compound; symmetry; theory; result
rhombohedral K3Pd8Hg; R-3m; r2SCAN; unit cell volume (hexagonal axes, Z = 3) 720.7 Å³
Sn5Sb2Te8; P-3m1; r2SCAN+rVV10; "unit cell volume 480.7 Å³; number of atoms in the cell 15"
monoclinic GaAl2As2Sb; Cm; MACE-MPA-0+D3(BJ) (machine-learned potential); "unit cell volume (Z = 2) 294.7 Å³; volume per atom 24.56 Å³"
tetragonal La4O4Te; I4/mmm; r2SCAN+D4; "unit cell volume 434.3 Å³; number of formula units Z 2"
hexagonal RbBiF6; P6_3/mmc; r2SCAN; unit cell volume (16 atoms) 439.7 Å³
Cd4SSe3; P4/mmm; LDA; "unit cell volume 168.8 Å³; number of formula units Z 1; volume per atom 21.10 Å³"
MnCo3Ga4; I4/mmm; r2SCAN; unit cell volume (16 atoms) 196.8 Å³
cubic NpNi4Pt; F-43m; r2SCAN; "unit cell volume 325.7 Å³; number of atoms in the cell 24"
orthorhombic MgScPt4Ga2; Amm2; MACE-MPA-0 (machine-learned potential); "unit cell volume (16 atoms) 267.3 Å³; volume per atom 16.71 Å³"
t-HfO2; -; PBE; "unit cell volume 67.34 Å³; number of formula units Z 2"
orthorhombic Ca2BN2(N3); Pmmm; r2SCAN; unit cell volume (Z = 1) 115.8 Å³
monoclinic C6N4; P2_1/c; rVV10; unit cell volume (Z = 2) 298.8 Å³